First-principles data

Crystal  Space group  Theory  Result
BeZnO2  I-42d  DFT-PBEsol  volume of the conventional unit cell (16 atoms) 143.5 Å³
B2 CuPd  -  DFT (r2SCAN)  volume of the conventional unit cell (Z = 1) 26.56 Å³